Calculated properties

According to DFT-PBE, AlB2-type lutetium diboride has a volume of the unit cell (3 atoms) of 33.48 Å³.
According to DFT-PBE, SrPbZr2O6 (P4/mmm, #123) has a volume of the unit cell (10 atoms) of 146.1 Å³ and a volume per atom of 14.61 Å³.